Within r2SCAN, Ba2CuF6 (space group Cmce) is found to have a unit cell volume of 542.5 Å³, a number of formula units Z of 4 and a volume per atom of 15.07 Å³.
Ca₄SnS₅ (space group I4/mmm, No. 139) was studied in r2SCAN+rVV10, where its unit cell volume (Z = 2) equals 463.2 Å³ and its volume per atom equals 23.16 Å³.
wurtzite InP was studied in PBEsol, where its unit cell volume (4 atoms) equals 101.1 Å³ and its volume per atom equals 25.27 Å³.
Within r2SCAN, Ba₂CuNiGe₆ (space group Amm2, No. 38) is found to have a unit cell volume (Z = 2) of 414.9 Å³ and a volume per atom of 20.74 Å³.